{"formula": "Sn2Ir2Mg", "sg": "#59", "xc": "PBEsol", "cell volume V (10 atoms) [Å³]": 186.4}
{"formula": "chalcopyrite CdSiAs2", "xc": "LDA", "cell volume V (16 atoms) [Å³]": 371.5}
{"formula": "AgCu3I4", "sg": "#215", "xc": "MS2", "cell volume V [Å³]": 229.5, "number of formula units Z": 1}
{"formula": "CuAu3I4", "sg": "P-43m", "xc": "rSCAN", "cell volume V [Å³]": 256.0, "number of formula units Z": 1}
{"formula": "NbO4SeF", "sg": "#15", "xc": "r²SCAN+rVV10", "cell volume V [Å³]": 757.7, "number of formula units Z": 8}
{"formula": "GeHf2C3", "sg": "#156", "xc": "MACE-MPA-0 (machine-learned potential)", "cell volume V [Å³]": 176.4, "number of atoms in the cell": 12}
{"formula": "Hf2RuRh", "sg": "Fm-3m", "xc": "LDA", "cell volume V (Z = 4) [Å³]": 260.6, "volume per atom [Å³]": 16.29}
{"formula": "ordered AlSe0.5S0.5", "sg": "#31", "xc": "PBEsol", "cell volume V [Å³]": 193.9, "number of atoms in the cell": 8}
{"formula": "BiInCuAu3", "sg": "#156", "xc": "PBEsol", "cell volume V (6 atoms) [Å³]": 120.1}
{"formula": "ordered ScTe0.5Se0.5", "sg": "#187", "xc": "r2SCAN", "cell volume V (4 atoms) [Å³]": 92.38}
{"formula": "ZrN", "sg": "#194", "xc": "PET-OMat-S (machine-learned potential)", "cell volume V [Å³]": 99.23, "number of atoms in the cell": 8}
{"formula": "Bi3SbS2Te4", "sg": "Cm", "xc": "rev-vdW-DF2", "cell volume V (Z = 2) [Å³]": 625.7, "volume per atom [Å³]": 31.28}
{"formula": "GaBiGe7O18", "sg": "#113", "xc": "r2SCAN", "cell volume V (Z = 2) [Å³]": 531.9, "volume per atom [Å³]": 9.850}
{"formula": "Ac11RaSb4Te8", "sg": "#164", "xc": "r²SCAN+rVV10", "cell volume V (24 atoms) [Å³]": 921.1}
{"formula": "Pd3Lu", "sg": "#221", "xc": "r2SCAN", "cell volume V (4 atoms) [Å³]": 66.40}
{"formula": "NbTi2", "sg": "#139", "xc": "r²SCAN+SOC", "cell volume V [Å³]": 104.3, "number of atoms in the cell": 6, "volume per atom [Å³]": 17.39}
{"formula": "CrInBr7", "sg": "#2", "xc": "r²SCAN+U+rVV10", "cell volume V [Å³]": 1053, "number of atoms in the cell": 36}
{"formula": "Au4CaBaSi4", "sg": "#65", "xc": "rMS-RPBEl", "cell volume V [Å³]": 400.3, "number of formula units Z": 2}
{"formula": "As2TeSe2", "sg": "#14", "xc": "r2SCAN", "cell volume V (Z = 4) [Å³]": 592.0, "volume per atom [Å³]": 29.60}
{"formula": "ordered BaHf0.5Ti0.5RhSb2", "sg": "#21", "xc": "PBEsol", "cell volume V (20 atoms) [Å³]": 512.1, "volume per atom [Å³]": 25.61}
{"formula": "hexagonal MgCsCl3", "sg": "#194", "xc": "PET-OMAD-S (machine-learned potential)", "cell volume V (10 atoms) [Å³]": 276.1}
{"formula": "AlCoPr2O6", "sg": "#13", "xc": "r2SCAN", "cell volume V [Å³]": 215.4, "number of formula units Z": 2}
{"formula": "AuPdTi6", "sg": "#210", "xc": "r2SCAN", "cell volume V [Å³]": 1042, "number of formula units Z": 8}
{"formula": "Sn2AuNi", "sg": "#59", "xc": "PBEsol", "cell volume V [Å³]": 156.7, "number of atoms in the cell": 8}